| Compound | Symmetry | System | Functional | Result |
|---|---|---|---|---|
| ZrTaC2 | - | (010) film, about 9 Å thick, with Mo for the outermost Ta | GAM | E_vac − E_F 3.44 eV |
| C15 TaV2 | No. 227 | - | r²SCAN | density of states within about 0.2 eV of the Fermi energy 1.494 states/eV per atom |